Simulation summary

* caesium trivanadate (P21/m, No. 11): DFT (r2SCAN) non-SOC r2SCAN band gap 2.30 eV
* CsScP2Se3S4 (C2): DFT (r2SCAN) non-SOC r2SCAN band gap 2.00 eV
* PbIn2S4 (Pnma): DFT (r2SCAN) non-SOC r2SCAN band gap 1.73 eV